NbPdBi [I4/mmm]; r²SCAN; Nb-4d N(E_F) per eV per Nb atom: 1.23; Pd-4d N(E_F) per eV per Pd atom: 0.46; Bi-6s N(E_F) per eV per Bi atom: 0.037; Bi-6p N(E_F) per eV per Bi atom: 0.41
Sc2CrSi2 [C2/m, monoclinic]; r²SCAN; Sc-3d N(E_F) per eV per Sc atom: 0.65; Cr-3d N(E_F) per eV per Cr atom: 0.66; Si-3p N(E_F) per eV per Si atom: 0.13
Gd3CCl3 [I4_132, cubic]; r²SCAN; Gd-5d N(E_F) per eV per Gd atom: 0.42; Gd-4f N(E_F) per eV per Gd atom: 0.053; C-2p N(E_F) per eV per C atom: 0.076; Cl-3p N(E_F) per eV per Cl atom: 0.028
EuGdSe2 [R-3m, rhombohedral]; r2SCAN+rVV10; Eu-5d N(E_F) per eV per Eu atom: 0.44; Eu-4f N(E_F) per eV per Eu atom: 0.16; Gd-5d N(E_F) per eV per Gd atom: 0.70; Gd-4f N(E_F) per eV per Gd atom: 0.19; Se-4p N(E_F) per eV per Se atom: 0.058
Zr4SnC2 [Cmcm]; r²SCAN; Zr-4d N(E_F) per eV per Zr atom: 0.57; Sn-5s N(E_F) per eV per Sn atom: 0.009; Sn-5p N(E_F) per eV per Sn atom: 0.15; C-2p N(E_F) per eV per C atom: 0.081
6R-TaSe2 [R3m, rhombohedral]; r2SCAN+rVV10; Ta-5d N(E_F) per eV per Ta atom: 1.11; Se-4p N(E_F) per eV per Se atom: 0.16
RhAu8 [I4/mmm, tetragonal]; r²SCAN; Rh-4d N(E_F) per eV per Rh atom: 1.62; Au-5d N(E_F) per eV per Au atom: 0.16
Ni2Pd4Cu3 [C2/m]; r²SCAN; Ni-3d N(E_F) per eV per Ni atom: 1.09; Pd-4d N(E_F) per eV per Pd atom: 0.43; Cu-3d N(E_F) per eV per Cu atom: 0.18
Sc5Pt2Sb [I4/mcm, tetragonal]; r²SCAN; Sc-3d N(E_F) per eV per Sc atom: 0.80; Pt-5d N(E_F) per eV per Pt atom: 0.092; Sb-5s N(E_F) per eV per Sb atom: 0.009; Sb-5p N(E_F) per eV per Sb atom: 0.090
IrPdSb [P2_1/m, monoclinic]; r²SCAN; Ir-5d N(E_F) per eV per Ir atom: 0.20; Pd-4d N(E_F) per eV per Pd atom: 0.19; Sb-5s N(E_F) per eV per Sb atom: 0.036; Sb-5p N(E_F) per eV per Sb atom: 0.13
Rh3PdZn4 [I4/mmm, tetragonal]; r²SCAN; Rh-4d N(E_F) per eV per Rh atom: 0.66; Pd-4d N(E_F) per eV per Pd atom: 0.24; Zn-3d N(E_F) per eV per Zn atom: 0.013
Sc3Zr2Ag3 [Immm, orthorhombic]; r²SCAN; Sc-3d N(E_F) per eV per Sc atom: 1.11; Zr-4d N(E_F) per eV per Zr atom: 1.29; Ag-4d N(E_F) per eV per Ag atom: 0.096